DFT results

* In3AlSe6 in R3, +0.75% biaxial strain in the (0001) plane: DFT (PBEsol) (remark: without LO-TO splitting) highest-frequency Γ mode without LO–TO splitting 258 cm-1
* Cs2RbPtO2 in Pnnm: r2SCAN+rVV10 main component V_zz of the EFG tensor at Cs -12.1 ×10²¹ V/m², η_Q(Cs) 0.82, unsigned quadrupole coupling constant (QCC) of Cs 1.00 MHz, maximum cesium nuclear quadrupole resonance (NQR) frequency 0.199 MHz, main component V_zz of the EFG tensor at Rb 13.1 ×10²¹ V/m², η_Q(Rb) 0.40
* Rb2NpSi3O9 in P63/m: r2SCAN shifted to the HSE06 gap n(0) 1.61, high-frequency dielectric constant 2.59, real refractive index (589 nm) 1.62, birefringence Δn at long wavelengths 0.024, birefringence at 589 nm 0.026, V-number 66
* ScAsO3 in Pnma: HSE06 hybrid DFT calculated smallest direct gap 3.76 eV, calculated band gap with SOC 3.27 eV
* La3Rh2C2N3 in I4/mmm, Si substituting for C, 1 in 10: r2SCAN+D3(BJ) density of electronic states g(E) within roughly 0.4 eV on either side of the Fermi level 0.264 states/eV per atom
* YCrF6 in R-3, -4.5% biaxial strain in the (0001) plane: HSE06 hybrid DFT cell volume per atom 15.7 Å^3/atom
* K5HCl4 in Immm: r2SCAN+rVV10 n-type DOS effective mass 0.77 m_e, CB effective density of states at 300 K 1.7e+19 per cm³, gap to the next-higher conduction band 0.69 eV, effective hole mass 5.2 m_e, hole density-of-states effective mass 5.4 m_e, hole effective density of states (Nv) at 300 K 3.2e+20 per cm³
* TaGa2Si in I4/mmm: r2SCAN meta-GGA net spin moment 0.00 Bohr magnetons per atom
* (20-1) NbO2 surface in C2/m, top layer O, then Nb and O: r2SCAN meta-GGA isotropic part of the surface stress tensor (positive for tension) 2.1 N/m
* Cs2NaNbSe4 in I-42m: DFT (PBEsol) B_0 16 GPa
* CuAuGa2O4 in P-6m2, Cr on Cu's site: HSE06 hybrid DFT trap level E_t − E_v (+/0) 0.68 eV, trap depth E_c − E_t (+/0) 0.81 eV
* TiAg2In in F-43m: HSE06 hybrid DFT density of electronic states g(E) within roughly 0.2 eV on either side of the Fermi level 0.491 states/eV per atom, mean Fermi speed 4.082 10⁵ m/s
* Bi2(SO4)3 in C2/c: r2SCAN meta-GGA formation enthalpy -1.44 eV atom⁻¹ [lab value: Bi2(SO4)3 (phase not stated): formation enthalpy -2544.3 kJ/mol (298 K)]
* YFe4Cu3O12 in Im-3, spins parallel: DFT-LDA maximum local spin moment 1.374 Bohr magnetons
* dolomite-type SrMg(CO3)2: HSE06 hybrid DFT high-frequency dielectric constant 2.56, refr. index 1.60, n_max − n_min 0.162, sub-gap reflectivity R 0.053, electronic polarizability 9.36 Å³ per formula unit
* Ti0.5Hf0.5P2 in Pnma, random-alloy phase: r2SCAN meta-GGA mixing enthalpy 22.6 meV per atom, symmetric Margules parameter W 0.272 eV per shared site, volumetric mass density 6.31 g/cm^3, excess volume relative to Vegard's law 0.6 %
* B5PAsSb3 in R3m, +0.75% biaxial strain in the (10-10) plane: DFT (PBEsol) ΔE vs. the undeformed cell 1.598 meV per atom, mean in-plane normal stress in the tension-positive convention 2.150 GPa
* Ba3YRu2O9 in P-3m1: r2SCAN meta-GGA mean net atomic charge of Ba from Bader analysis 1.58 e, mean net atomic charge of Y from Bader analysis 2.17 e, mean net atomic charge of Ru from Bader analysis 1.97 e, mean net atomic charge of O from Bader analysis -1.21 e
* Rb2SrMgBr6 in P2_1/c: r2SCAN+rVV10 electron band mass 0.34 m_e
* Cs2PaO4 in I4/mmm: r2SCAN meta-GGA main component V_zz of the EFG tensor at Cs 0.97 ×10²¹ V/m², η_Q(Cs) 0.00, unsigned quadrupole coupling constant (QCC) of Cs 0.080 MHz, maximum cesium nuclear quadrupole resonance (NQR) frequency 0.017 MHz
* USbAs in P4/nmm: HSE06 hybrid DFT calculated VBM–CBM gap 0.00 eV
* Pb4Cd2Se3Te3 in Cm, at 1.5 GPa: r2SCAN meta-GGA cell volume per atom 29.0 Å^3/atom
* PbGe3Si in Imm2: DFT (PBEsol) density of electronic states g(E) within roughly 0.2 eV on either side of the Fermi level 0.112 states/eV per atom
* Ti2NbSnN in Cmcm: r2SCAN meta-GGA width of the hyperbolic frequency range 0.00 eV, mean imaginary part of the interband dielectric function from 800 to 2500 nm 38
* GeSbSe in Pnna: r2SCAN and r2SCAN+rVV10 ε(0) 13.4
* ZrNbMn in Imma: r2SCAN meta-GGA formation enthalpy -0.04 eV atom⁻¹
* Tl2HBr3 in C2/c: r2SCAN+rVV10 hole mass 8° off the ab-plane normal 0.41 m_e, effective hole mass parallel to b 0.63 m_e, hole effective mass at 8° from the a axis 0.96 m_e
* Cu2AgC3N3S3 in Cm: DFT (PBEsol) cell volume per atom 18.1 Å^3/atom
* BaTcBr6 in C2/m: r2SCAN+rVV10 effective hole mass parallel to b 0.95 m_e, m*_h (13° off [10−1]) 1.0 m_e, effective hole mass m_h parallel to [101] 3.2 m_e
* AlPO4-31 in R-3: r2SCAN meta-GGA electron band mass 0.62 m_e
* Y12Co6Si in Im-3: r2SCAN meta-GGA Curie point 193 K, mean-field ordering temperature 345 K, Weiss temperature 345 K
* AlAg in P-6m2, 1 + 1 superlattice: GW (G0W0@PBEsol) density of electronic states g(E) within roughly 0.4 eV on either side of the Fermi level 0.247 states/eV per atom